When ZnHgSSe in P2/m is calculated with PET-OMAD-S (machine-learned potential), the cell volume V is 155.7 Å³ and the number of formula units Z is 2.
We ran DFT-PBE on LaAlO3 in P63/mmc and found that its cell volume V is 138.4 Å³ and its number of formula units Z is 2.
When Rb2Hg(TeO3)2 in R-3m is calculated with hybrid DFT (HSE06), the cell volume V (hexagonal axes) is 646.1 Å³, the number of formula units Z is 3 and the volume per atom is 19.58 Å³.
When monoclinic GaTe in C2/m is calculated with r2SCAN+rVV10, the cell volume V (Z = 12) is 730.8 Å³ and the volume per atom is 30.45 Å³.
We ran r2SCAN+rVV10 on Hg3ZrTe2Br6 in P-3m1 and found that its cell volume V is 401.3 Å³ and its number of atoms in the cell is 12.
We ran DFT (r2SCAN) on CuAl3O5 in P63/mmc and found that its cell volume V (Z = 2) is 171.7 Å³.
We ran DFT (r2SCAN) on Au5Zn4Pb in P4/mmm and found that its cell volume V is 173.1 Å³ and its number of formula units Z is 1.
When ZrTi2Ta2N5 in Immm is calculated with DFT-PBE, the cell volume V (Z = 2) is 212.4 Å³.
When ScTi2PdN in I4/mcm is calculated with rSCAN, the cell volume V (Z = 4) is 290.2 Å³.
When VZn2Al in P4/mmm is calculated with DFT (r2SCAN), the cell volume V is 55.56 Å³ and the number of formula units Z is 1.
When Ca23ZrW7PoO48 in P-1 is calculated with r2SCANh, the cell volume V (80 atoms) is 1033 Å³ and the volume per atom is 12.91 Å³.
We ran GFN1-xTB (tight binding) on Ge3Si in P63mc and found that its cell volume V is 189.7 Å³, its number of formula units Z is 2 and its volume per atom is 23.71 Å³.